Task: estimate the DFT-r2SCAN result for PbTi3C2 [P6_3/mmc].
Answer: volume of the unit cell 164.3 Å³, number of atoms in the cell 12 and volume per atom 13.69 Å³

Q: What does PBE+D3 give for AlGa3Sb4 [P3m1]?
A: The volume of the unit cell is 239.1 Å³, the number of formula units Z is 1 and the volume per atom is 29.88 Å³.

Task: estimate the DFT-r2SCAN result for Al4P2BiAs [I-4].
Answer: volume of the unit cell (Z = 2) 375.7 Å³

Q: What does DFT-PBE give for Ba3HfNb2O9 [P4/mmm]?
A: The volume of the unit cell is 213.5 Å³ and the number of formula units Z is 1.

Task: estimate the DFT-r2SCAN result for Pt3MgB [C2].
Answer: volume of the unit cell 280.8 Å³ and number of atoms in the cell 20

Q: What does PET-OMat-S+D3(BJ) (machine-learned potential) give for Ga2SeS [Cm]?
A: The volume of the unit cell is 735.1 Å³ and the number of atoms in the cell is 32.

Task: estimate the DFT-r2SCAN result for Pd3Ir [I4/mmm].
Answer: volume of the unit cell 117.1 Å³ and number of formula units Z 2

Q: What does HSE06+D3 give for spinel MoNa2O4?
A: The volume of the unit cell is 724.6 Å³ and the number of atoms in the cell is 56.

Task: estimate the DFT (LDA) result for CaO2 [Immm].
Answer: volume of the unit cell (Z = 2) 72.31 Å³

Task: estimate the DFT-r2SCAN result for AuGd2Ge [Amm2].
Answer: volume of the unit cell 195.0 Å³ and number of atoms in the cell 8

Task: estimate the DFT-r2SCAN result for Pt3Co [Pmmm].
Answer: volume of the unit cell 57.76 Å³, number of formula units Z 1 and volume per atom 14.44 Å³

Q: What does DFT-PBE give for FeRbBr3 [Amm2]?
A: The volume of the unit cell is 620.6 Å³ and the number of atoms in the cell is 20.

Q: What does DFT-PBEsol give for VTiGe [I4/mmm]?
A: The volume of the unit cell (Z = 4) is 176.5 Å³.

Task: estimate the DFT-r2SCAN result for GaLa3Si2 [Pnma].
Answer: volume of the unit cell 645.4 Å³ and number of atoms in the cell 24

Q: What does DFT-r2SCAN give for In3MgTm5 [P6_3/mcm]?
A: The volume of the unit cell is 467.8 Å³ and the number of formula units Z is 2.

Q: What does DFT (LDA) give for AlCoRhMn [P-42m]?
A: The volume of the unit cell is 191.2 Å³, the number of atoms in the cell is 16 and the volume per atom is 11.95 Å³.

Q: What does rigid-ion Morse (force field) give for hexagonal delafossite ScCuO2?
A: The volume of the unit cell (8 atoms) is 101.8 Å³.

Q: What does DFT-PBEsol give for Ti2ZnAl3 [P63/mmc]?
A: The volume of the unit cell is 183.4 Å³ and the number of atoms in the cell is 12.

Task: estimate the PET-OMat-S (machine-learned potential) result for TaRhCoZn [F-43m].
Answer: volume of the unit cell (Z = 4) 225.3 Å³

Q: What does r²SCAN+D4 give for AgCuAl2O4 [P-6m2]?
A: The volume of the unit cell (Z = 1) is 82.81 Å³ and the volume per atom is 10.35 Å³.

Task: estimate the DFT-r2SCAN result for Ga4In3TlC6 [Pm].
Answer: volume of the unit cell (14 atoms) 216.4 Å³

Q: What does DFT-PBEsol give for B2AlN3 [P3m1]?
A: The volume of the unit cell (Z = 2) is 88.46 Å³.

Q: What does DFT-r2SCAN give for Ru4SeS7 [R3]?
A: The volume of the unit cell (hexagonal axes) is 549.0 Å³ and the number of atoms in the cell is 36.

Q: What does AM05 give for Hg2Au2YMg [P-3m1]?
A: The volume of the unit cell (Z = 1) is 124.8 Å³.

Task: estimate the PET-OMat-S (machine-learned potential) result for VHf [P-6m2].
Answer: volume of the unit cell 36.64 Å³ and number of formula units Z 1

Q: What does SevenNet-l3i5 (machine-learned potential) give for Ti2ZrHfN4 [C2/m]?
A: The volume of the unit cell is 173.3 Å³ and the number of formula units Z is 2.

Task: estimate the DFT-PBEsol result for fcc Ca [Fm-3m].
Answer: volume of the unit cell (4 atoms) 162.3 Å³

Q: What does DFT-PBEsol give for RbCsAu4P2 [F222]?
A: The volume of the unit cell is 1010 Å³ and the number of formula units Z is 4.

Task: estimate the DFT-r2SCAN result for Mg2WFe [P4/nmm].
Answer: volume of the unit cell 1455 Å³ and number of atoms in the cell 80

Q: What does PET-MAD-S 1.6 (machine-learned potential) give for InGa3AsSb3 [P3m1]?
A: The volume of the unit cell (8 atoms) is 231.0 Å³.

Task: estimate the DFT (LDA) result for Ga2ScBN4 [Cm].
Answer: volume of the unit cell 165.4 Å³ and number of formula units Z 2

Q: What does DFT-r2SCAN give for Sn4Ge3PbSi2 [R3m]?
A: The volume of the unit cell (hexagonal axes) is 864.0 Å³, the number of formula units Z is 3 and the volume per atom is 28.80 Å³.